r2SCAN gives Pt_Ni (6-fold site) in orthorhombic La7Ni16 [Fmm2] (1 in 32) a lattice constant a of 10.27 Å, a lattice constant b of 10.33 Å, a lattice constant c of 14.43 Å, a mean distance from the doped site to its 6 nearest neighbours of 2.582 Å and a change in volume per atom of 0.850 %.

r2SCAN+rVV10 gives Cu3Au(110)/CaNb2O4(010) (remark: this method failed a lab check: work of separation) a work of separation of 1.33 J/m².

r2SCAN+rVV10 predicts that orthorhombic AcClSe [Pnma] has a quadrupole coupling size (Cl) of 7.46 MHz and a highest NQR line (Cl) of 3.74 MHz.

HSE06 with spin–orbit coupling gives electron carriers in orthorhombic Al4La4O15SrTi [Cmmm] a Seebeck coefficient at 300 K (doping 1e+18 per cm³) of -668 μV/K, a Seebeck coefficient at 300 K (doping 1e+19 per cm³) of -470 μV/K, a Seebeck coefficient at 300 K (doping 1e+20 per cm³) of -274 μV/K and a Seebeck coefficient at 300 K (doping 1e+21 per cm³) of -94 μV/K.